First-principles data

| formula | system | functional | remark | result |
|---|---|---|---|---|
| S in place of Si at the interface of Al(001) on Si(001) | 1.69×10¹⁴ per cm² | HSE | the contact is strongly strained; a lone dopant may differ; an idealized interface; the same calculation in r2SCAN failed its lab check | energy relative to the main interface site (in place of Si, in the interior of Si) 2.75 eV; energy relative to the main interface site (in place of Si, in the third atomic layer of Si) 1.85 eV; energy relative to the main interface site (in place of Si, in the first atomic layer of Si) 0.00 eV |
| S in place of As at the interface of Au(001) on GaAs(001) | 1.56×10¹⁴ per cm² | r²SCAN | a lone dopant may differ; an idealized interface; this method failed its lab check on Si and Ge | energy relative to the main interface site (in place of As, in the interior of GaAs) 0.92 eV; energy relative to the main interface site (in place of As, in the eighth atomic layer of GaAs) 0.73 eV; energy relative to the main interface site (in place of As, in the fourth atomic layer of GaAs) 0.31 eV; energy relative to the main interface site (in place of As, in the second atomic layer of GaAs) 0.00 eV |
| Sn substituting for Si at the Ti5Si3(10-11)/Si(001) interface | 1.69×10¹⁴ per cm² | HSE | another sort of site lies lower; the contact is strongly strained; an idealized interface; the same calculation in r2SCAN failed its lab check | energy relative to the main interface site (in place of Si, in the interior of Si) 0.42 eV; energy relative to the main interface site (in place of Si, in the third atomic layer of Si) 0.00 eV; energy relative to the main interface site (in place of Si, in the first atomic layer of Si) 0.11 eV; energy relative to the main interface site (in place of Si, in the interior of Ti5Si3) 1.46 eV |
| S substituting for Si at the NiSi(212)/Si(001) interface | 1.69×10¹⁴ per cm² | r²SCAN | the contact is strongly strained; a lone dopant may differ; an idealized interface; this method failed its lab check | energy relative to the main interface site (in place of Si, in the interior of Si) 1.16 eV; energy relative to the main interface site (in place of Si, in the seventh atomic layer of Si) 1.52 eV; energy relative to the main interface site (in place of Si, in the third atomic layer of Si) 0.32 eV; energy relative to the main interface site (in place of Si, in the second atomic layer of Si) 0.18 eV; energy relative to the main interface site (as an interstitial, in the interface) 0.05 eV; energy relative to the main interface site (in place of Si, in the first atomic layer of Si) 0.00 eV |